First-principles data

At the HSE06 level, RbNi(CN)2Cl (I4/mmm) shows an electronic dielectric constant of 2.87, an index of refraction of 1.69, a linear birefringence of 0.036, a normal-incidence reflectance below the band gap of 0.066 and an electronic polarisability of 12.5 Å³ per formula unit.
According to HSE06, tetragonal Cd4MgS5 (I-4, tetragonal) has an electronic dielectric constant of 4.81, an index of refraction of 2.19, a linear birefringence of 0.001, a normal-incidence reflectance below the band gap of 0.140 and an electronic polarisability of 32.7 Å³ per formula unit.
According to HSE06, rhombohedral InSTeY (R3m, rhombohedral) has an electronic dielectric constant of 8.85, an index of refraction of 2.97, a linear birefringence of 0.205, a normal-incidence reflectance below the band gap of 0.247 and an electronic polarisability of 20.5 Å³ per formula unit.
At the HSE06 level, hexagonal LaMg3P3 (P6_3/mmc, hexagonal) shows an electronic dielectric constant of 8.00, an index of refraction of 2.83, a linear birefringence of 0.065, a normal-incidence reflectance below the band gap of 0.228 and an electronic polarisability of 27.6 Å³ per formula unit.
According to HSE06, cubic zirconium oxysulfide (P2_13, cubic) has an electronic dielectric constant of 6.58, an index of refraction of 2.57, a linear birefringence of 0.000, a normal-incidence reflectance below the band gap of 0.193 and an electronic polarisability of 7.27 Å³ per formula unit.
According to HSE06, monoclinic Ba3P14 (P2_1/c, monoclinic) has an electronic dielectric constant of 6.38, an index of refraction of 2.53, a linear birefringence of 0.100, a normal-incidence reflectance below the band gap of 0.187 and an electronic polarisability of 67.6 Å³ per formula unit.
At the HSE06 level, double perovskite NdO6SbSr2 shows an electronic dielectric constant of 3.62, an index of refraction of 1.90, a linear birefringence of 0.010, a normal-incidence reflectance below the band gap of 0.097 and an electronic polarisability of 16.5 Å³ per formula unit.
At the r2SCAN+U and HSE06 level, Li3CrO4 (P212121) shows an electronic dielectric constant of 3.06, a lattice contribution to the permittivity ε_latt of 4.20, an index of refraction of 1.75, a linear birefringence of 0.042, a normal-incidence reflectance below the band gap of 0.074 and an electronic polarisability of 8.28 Å³ per formula unit.
At the HSE06 level, VMoO5 (Cm) shows an electronic dielectric constant of 5.23, an index of refraction of 2.29, a linear birefringence of 0.363, a normal-incidence reflectance below the band gap of 0.153 and an electronic polarisability of 11.9 Å³ per formula unit.
According to r2SCAN, YAM (yttrium aluminum monoclinic) has an electronic dielectric constant of 3.46, a lattice contribution to the permittivity ε_latt of 9.79, an index of refraction of 1.86, a linear birefringence of 0.030, a normal-incidence reflectance below the band gap of 0.090 and an electronic polarisability of 21.7 Å³ per formula unit. When Y4Al2O9 (phase not stated) is measured, the refractive index is 1.76 (sputtered film, visible range).
According to HSE06, orthorhombic Ba3BiCl3O3 (Pnma, orthorhombic) has an electronic dielectric constant of 3.24, an index of refraction of 1.80, a linear birefringence of 0.039, a normal-incidence reflectance below the band gap of 0.082 and an electronic polarisability of 25.7 Å³ per formula unit.
According to r2SCAN+U and HSE06, Rb4K2Fe2O5 (C2/m) has an electronic dielectric constant of 3.05, a lattice contribution to the permittivity ε_latt of 6.89, an index of refraction of 1.75, a linear birefringence of 0.064, a normal-incidence reflectance below the band gap of 0.074 and an electronic polarisability of 27.0 Å³ per formula unit.